Calculated properties

Compound	Space group	Method	Result
hexagonal cobalt(II) telluride	P63/mmc, #194	DFT-PBE	volume of the unit cell (4 atoms) 71.12 Å³; volume per atom 17.78 Å³
tetragonal V2CoRh	P4/mmm, #123	DFT-r2SCAN	volume of the unit cell 50.36 Å³; number of atoms in the cell 4